{"compound": "Cu₃AsS₄", "space_group": "I4̄2m", "system": "(102)-oriented surface, Cu₃AsS₄-terminated, with Cu₃AsS₄ beneath", "method": "DFT (r2SCAN)", "work function [eV]": 5.53}
{"compound": "copper manganese selenide Cu₄MnSe₄", "space_group": "I4̄2m", "system": "(001)-oriented surface, 5.6 Å thin film", "method": "DFT (r2SCAN)", "work function [eV]": 4.62}
{"compound": "calcium nickel boride Ca₃Ni₇B₂", "space_group": "R3̄m", "system": "(011̄2)-oriented surface, terminated by half a layer of Ni, with Ca beneath", "method": "DFT (r2SCAN)", "work function [eV]": 3.33}
{"compound": "intermetallic Nb₄Ru", "space_group": "C2/m", "system": "(100)-oriented surface, 12.9 Å thin film", "method": "DFT (PBEsol)", "work function [eV]": 3.58}
{"compound": "LiSrCu", "space_group": "Pnma", "system": "(001) surface", "method": "DFT (r2SCAN)", "work function [eV]": 2.45}
{"compound": "intermetallic TaNb₄Mo₅", "space_group": "P4/mmm", "system": "(110)-oriented surface, TaNb₄Mo₅-terminated, with TaNb₄Mo₅ beneath", "method": "DFT (r2SCAN)", "work function [eV]": 4.52}
{"compound": "intermetallic Ca₂RhCuGa", "space_group": "Imm2", "system": "(110)-oriented surface, Ca-terminated, with RhCu beneath", "method": "DFT (r2SCAN)", "work function [eV]": 2.48}
{"compound": "La2SnO", "space_group": "Cmcm", "system": "(130) surface", "method": "DFT (r2SCAN)", "work function [eV]": 3.39}
{"compound": "intermetallic SrLaRh₄", "space_group": "F4̄3m", "system": "(111)-oriented surface, Sr-terminated, with 3 Rh beneath", "method": "DFT (r2SCAN)", "work function [eV]": 1.82}
{"compound": "TaNb2Si6", "space_group": "C222", "system": "(001) surface, 19.7 Å film", "method": "WC", "work function [eV]": 3.99}
{"compound": "bismuth selenide Bi₈Se₃", "space_group": "R3̄m", "system": "(011̄2)-oriented surface, Bi-terminated, with Bi and Se beneath", "method": "r²SCAN+rVV10", "work function [eV]": 4.26}
{"compound": "intermetallic La₃Co", "space_group": "Pnma", "system": "(001)-oriented surface, 6.5 Å thin film", "method": "hybrid DFT (HSE06)", "work function [eV]": 2.50}
{"compound": "titanium phosphide Ti₄P₃", "space_group": "I4̄3d", "system": "(110)-oriented surface, TiP-terminated, with 2 Ti beneath", "method": "DFT (r2SCAN)", "work function [eV]": 3.89}
{"compound": "intermetallic Y₄Ni₂Zn₃", "space_group": "Cmmm", "system": "(081)-oriented surface, NSP calculation", "method": "DFT (r2SCAN)", "work function [eV]": 3.48}
{"compound": "Ag4Cu", "space_group": "Cmcm", "system": "(100) surface, 7.9 Å film", "method": "DFT (PBEsol)", "work function [eV]": 4.34}
{"compound": "intermetallic LaMg₂Ni", "space_group": "Cmcm", "system": "(100)-oriented surface, LaMg₂Ni-terminated, with LaMg₂Ni beneath", "method": "DFT (r2SCAN)", "work function [eV]": 3.15}
{"compound": "intermetallic CaAl₄", "space_group": "I4/mmm", "system": "(110)-oriented surface", "method": "DFT (r2SCAN)", "work function [eV]": 3.92}
{"compound": "strontium platinum antimonide SrPt₂Sb₂", "space_group": "P4/nmm", "system": "(001)-oriented surface, Pt-terminated, with 2 Sb beneath", "method": "DFT (r2SCAN)", "work function [eV]": 4.67}
{"compound": "intermetallic TiCoGa₅", "space_group": "P4/mmm", "system": "(102)-oriented surface, NSP calculation", "method": "DFT (r2SCAN)", "work function [eV]": 4.40}
{"compound": "La2NiSn4", "space_group": "Amm2", "system": "(110) surface, 4.8 Å film", "method": "DFT (PBEsol)", "work function [eV]": 3.40}
{"compound": "intermetallic Pt₅Ag", "space_group": "P4/mmm", "system": "(110)-oriented surface, 9.8 Å thin film", "method": "DFT (LDA)", "work function [eV]": 5.81}
{"compound": "lithium carbide LiC₁₂", "system": "two-dimensional (2D) nanosheet", "method": "WC", "work function [eV]": 3.36}
{"compound": "intermetallic RhGa₅", "space_group": "I4/mcm", "system": "(100)-oriented surface", "method": "DFT (r2SCAN)", "work function [eV]": 4.22}
{"compound": "CaPd3O4", "space_group": "Pm-3n", "system": "(211) surface", "method": "DFT (r2SCAN)", "work function [eV]": 4.87}
{"compound": "intermetallic Y₄RhIr₂", "space_group": "R3̄m", "system": "(011̄2)-oriented surface, terminated by half a layer of Rh, with 2 Y beneath", "method": "DFT (r2SCAN)", "work function [eV]": 2.91}
{"compound": "Rb₂TcCl₂Br₄", "space_group": "I4/mmm", "system": "(101)-oriented surface, 5.8 Å thin film", "method": "DFT (r2SCAN)", "work function [eV]": 5.32}
{"compound": "Rh5Si4", "space_group": "P21/m", "system": "(100) surface", "method": "DFT (r2SCAN)", "work function [eV]": 4.53}
{"compound": "PtGa5", "space_group": "I4/mcm", "system": "(100) surface", "method": "DFT (r2SCAN)", "work function [eV]": 4.48}
{"compound": "RePO5", "space_group": "C2/c", "system": "(110) surface", "method": "DFT (r2SCAN)", "work function [eV]": 7.00}
{"compound": "Hf₅Si₃N", "space_group": "P6₃/mcm", "system": "(0001)-oriented surface, terminated by 2 Hf (out of Hf₂N), with Hf₃Si₃ beneath", "method": "DFT (r2SCAN)", "work function [eV]": 2.85}
{"compound": "barium copper germanide BaCuGe₃", "system": "(100)-oriented film, about 9 Å thick, orientation given in the ordered crystal's axes, with platinum in place of the outermost copper", "method": "DFT (r2SCAN)", "work function [eV]": 3.76}
{"compound": "Zr2Ni3Si5", "space_group": "Ibam", "system": "(101) surface, no spin", "method": "DFT (r2SCAN)", "work function [eV]": 4.41}